DFT results

With DFT (r2SCAN), we obtain for MgZr2Ag (P4mm) a mean Bader charge (Mg) of 1.20 e and a mean Bader charge (Ag) of -1.51 e.
Calculations on monoclinic gadolinium disulfide (GdS2) (No. 14) (temperature: 300, mass of: Gd, mass: 32.1) with Boltzmann equation in r2SCAN, with Gd's mass set to 32.1 (remark: without scattering by spins) yield a mean lattice thermal conductivity at 300 K by the Boltzmann equation in r2SCAN, with one element's mass changed of 4.67 W/(m K), a lattice thermal conductivity in its best direction at 300 K by the Boltzmann equation in r2SCAN, with one element's mass changed of 4.90 W/(m K), a lattice thermal conductivity in its worst direction at 300 K by the Boltzmann equation in r2SCAN, with one element's mass changed of 4.27 W/(m K), a ratio of the best direction's lattice thermal conductivity to the worst's at 300 K by the Boltzmann equation in r2SCAN, with one element's mass changed of 1.15, a mean lattice thermal conductivity with one isotope of each element at 300 K by the Boltzmann equation in r2SCAN, with one element's mass changed of 4.72 W/(m K) and a lattice thermal conductivity along a at 300 K by the Boltzmann equation in r2SCAN, with one element's mass changed of 4.85 W/(m K).
Calculations on the (001) surface plane of orthorhombic ordered K0.5Li0.5BiS2 (No. 63) with r2SCAN+rVV10 yield a surface semilocal electron affinity of 3.13 eV and a surface semilocal ionisation energy of 4.33 eV.
With r2SCAN+rVV10, we obtain for C2/c Cu6Sn5(110) on P41212 SiO2(101) a shortest distance across of 2.00 Å and an interface dipole of -3.00 eV.
Calculations on tetragonal Y3Rh2Au (No. 123) with DFT (r2SCAN) yield a formation energy of -0.88 eV/atom.
Calculations on orthorhombic BaPbSi2O6 (No. 63) with DFT (r2SCAN) yield a formation energy of -2.82 eV/atom.
With the RPA on the bulk modulus (on r2SCAN's orbitals), we obtain for orthorhombic Mg3Rh2Cu (No. 65) a bulk modulus by the RPA of 108 GPa.
With r2SCAN+rVV10, we obtain for cubic Mg5Sn3P6Te2 (No. 217) a density of 3.59 g/cm³, an energy above competing phases of 30 meV/atom and a cohesive energy of 3.39 eV/atom.
With DFT (r2SCAN), we obtain for orthorhombic MgAg2 (No. 63) a width of hyperbolic range of 0.00 eV and a mean interband ε2 from 800 to 2500 nm of 24.
Calculations on orthorhombic Hf5Ti2B2 (No. 59) with DFT (r2SCAN) (remark: the magnetic order is undecided) yield a largest atomic moment of 0.16 μB, a magnetisation of 0.00 T, a size of the spin polarisation at Fermi level of 0.00 % and a lead of parallel spins over the best other order of -0.7 meV per magnetic atom.
Calculations on C4H6CoN14 (P-1) with r2SCAN+rVV10 yield a mean electron effective mass of 12.00 m_e.
With DFT (r2SCAN), we obtain for rhombohedral Mg4InGa2 (No. 166) a permittivity at 633 nm (ε1) of -29 and a permittivity at 633 nm (ε2) of 35.